Simulation summary

Calculations on Co1 O6 Sr2 U1 (P2_1/c, No. 14) with r2SCAN+U yield a mean spins with what they induce (Co) of 3 μB.
With r²SCAN, we obtain for Ca2 Pt1 Rh1 Sn4 (Amm2, No. 38) an energy of formation of -0.74 eV/atom.
With r²SCAN, we obtain for Ir7 Y2 (R-3m, No. 166) a states at Fermi level with spin-orbit coupling of 0.87 per eV per atom and a cohesive energy with spin-orbit coupling of 6.43 eV/atom.
Calculations on Os on In2AsP(001) with r2SCAN with HSE06 band edges (remark: this method failed a lab check: a barrier's change between two contacts on one III–V crystal; this method failed a lab check: a barrier's change between two nitrides or other such compounds on Si or Ge) yield an electron barrier of -0.02 eV and a hole barrier of 0.77 eV.
With r2SCAN+rVV10, we obtain for I4/mmm HfH2(101) on P63mc ZnO(11-20) a shortest distance across of 1.97 Å and an interface dipole of -0.86 eV.
Calculations on the 189Os Mössbauer effect in cesium hexafluoroosmate(IV) (P-3m1, No. 164) with r²SCAN yield an isomer shift against a source of ¹⁸⁹Ir (Os) of 1.47 mm/s.
Calculations on Se1 Te3 V2 (C2/m, No. 12) with r2SCAN+rVV10 yield a states at the Fermi level per eV per atom of its element (V 3d) of 0.89, a states at the Fermi level per eV per atom of its element (Te 5s) of 0.008, a states at the Fermi level per eV per atom of its element (Te 5p) of 0.28 and a states at the Fermi level per eV per atom of its element (Se 4p) of 0.15.
Calculations on the Fe 2p core level of Co1 Fe15 (Pm-3m, No. 221) (reference: LaFePO, in space group 129) with r²SCAN yield a binding energy from the Fermi level of 706.93 eV, a binding energy shift of 0.13 eV, an initial state part of the shift of -0.09 eV and a screening part of the shift of 0.22 eV.
With an independent-particle absorption spectrum (r2SCAN, shifted to HSE06's gap), we obtain for As1 Ba3 In1 P2 (Cmce, No. 64) (gap: HSE06, wavelength: 589, thickness: 50) a calculated height of the onset of absorption above the band gap of 0.20 eV, a refractive index at 589 nm of 3.46 and a birefringence at 589 nm of 0.223.
Calculations on As1 Se1 Si1 (Pnna, No. 52) with r2SCAN+rVV10 yield a percent change of axes for 1 percent of volume (a) of 0.08, a percent change of axes for 1 percent of volume (b) of 0.15 and a percent change of axes for 1 percent of volume (c) of 0.77.
Calculations on Rb2 Sb4 Zn5 (Cmcm, No. 63) with r2SCAN+rVV10 yield a colour CIELAB (L*) of 72, a colour CIELAB (a*) of 2, a colour CIELAB (b*) of -6 and a colour CIELAB (C*) of 6.
With r2SCAN with the coupling to phonons, we obtain for Al1 Rh4 Sc3 (P4/nmm, No. 129) a Sommerfeld coefficient γ in r2SCAN, with any correction for spin-orbit coupling of 4.76 mJ/(mol K²).
Calculations on Co1 Ir3 (P6_3/mmc, No. 194) with r²SCAN yield a field gradient Vzz (Co) of -0.57 ×10²¹ V/m², a field gradient's asymmetry (Co) of 0.00, a quadrupole coupling size (Co) of 5.81 MHz and a highest NQR line (Co) of 1.24 MHz.
With r2SCAN+U, we obtain for Bi1 La1 Mn4 O12 (P-31m, No. 162) a largest atomic moment of 2.55 μB, a magnetisation of 0.00 T and a lead of parallel spins over the best other order of -7 meV per magnetic atom.
Calculations on Au1 Mg4 Pd1 Rh2 (R-3m, No. 166) with r²SCAN (remark: metallic, and in good metals electrons carry most of the heat) yield a bulk over shear modulus of 1.92, a longitudinal sound speed of 4.91 km/s, a transverse sound speed of 2.72 km/s, a mean sound speed of 3.03 km/s, a Debye temperature of 363 K and a minimum lattice thermal conductivity of 0.93 W/(m K).
Calculations on Ca1 Cu1 Se3 Y1 (P2_1/m, No. 11) with HSE yield a calculated band gap of 1.44 eV.
Calculations on Fe2 O8 Ti3 (C2/m, No. 12) with GGA-PBEsol yield a calculated band gap of 0.00 eV.
Calculations on InGaZnO4 (R3m) (-1% uniaxial strain along [0001]) with PET-OMAD-S+D3(BJ) (machine-learned potential) yield a volume of 11.5 Å³/atom.
Calculations on a fluorine substitutional on selenium (F_Se) in In2 Li2 Se6 Si1 (Cc, No. 9) (crystallographic site 4a located at 0.46, 0.25, 0.3) with r2SCAN+rVV10 with HSE06 band edges yield a unpaired electrons (charge +1) of 0.00, a unpaired electrons (charge 0) of 1 and a unpaired electrons (charge -1) of 0.00.
With r²SCAN, we obtain for silver(I) dicyanamide (Pnma, No. 62) (remark: doubtful) a mean electron mass of 0.72 m_e.
Calculations on a phosphorus substitutional on sulfur (P_S) in Cd1 Ga1 Li1 S3 (Cc, No. 9) with the study of a defect (r2SCAN+rVV10, against HSE06's band edges) yield a defect's formation energy in mid-gap, under the growth that favours it of 1.03 eV.
With r²SCAN, we obtain for Hf2 Pt1 Ti1 (P4/mmm, No. 123) an interband ε2 (0.5 eV) of 67, an interband ε2 (0.75 eV) of 51, an interband ε2 (1 eV) of 33, an interband ε2 (1.25 eV) of 34, an interband ε2 (1.5 eV) of 32 and an interband ε2 (2 eV) of 24.
Calculations on La1 O6 Ta2 (C2/m, No. 12) with r²SCAN yield a volume of 14.2 Å³/atom.
Calculations on As2 Se3 Sn3 Te3 (C2/m, No. 12) (fixed Sn3Sb2Se3Te3 cell) with HSE yield a calculated band gap of 0.00 eV.
Calculations on interstitial hydrogen (H_i) in chalcopyrite zinc tin nitride (I-42d, No. 122) with r2SCAN with HSE06 band edges yield a transition level below conduction band (+1/0) of 0.01 eV.
With HSE, we obtain for La2 Pb1 Se1 (I4_1/amd, No. 141) a calculated band gap of 0.00 eV.
With GW (G0W0@HSE06), we obtain for Nb1 O6 Sr2 V1 (I4/m, No. 87) a calculated least direct gap of 2.01 eV, a calculated band gap with spin-orbit coupling of 1.92 eV, a quasiparticle weight at valence top of 0.73 and a quasiparticle weight at conduction bottom of 0.78.
Calculations on C5 Si1 Ta5 Ti1 (Cm, No. 8) with PBEsol+DMFT yield a largest lasting moment of a d shell in the paramagnet of 0.054 μB and a largest instantaneous moment of a d shell of 1.523 μB.
With r2SCAN+rVV10, we obtain for KLiBiCl5 (C2/c) a mean Bader basin volume (K) of 22.5 Å³, a mean Bader basin volume (Li) of 3.7 Å³, a mean Bader basin volume (Bi) of 20.2 Å³ and a mean Bader basin volume (Cl) of 36.0 Å³.
Calculations on Am1 Eu1 O6 Sr2 (P2_1/c, No. 14) with r²SCAN yield a site moments (Eu) of 5.93 μB and a site moments (Am) of 3.98 μB.
Calculations on ZnO (10-10)/LaBO3 (101) with r2SCAN+rVV10 yield a work of separation of 1.11 J/m², a shortest distance across of 1.99 Å and an interface dipole of 0.87 eV.
With HSE, we obtain for Ba1 O9 Si3 Sn1 (11-20) (P-6c2, No. 188) (terminated by a half-occupied layer of Si2O4 over O, from the bulk band edges) a surface ionization energy of 8.88 eV.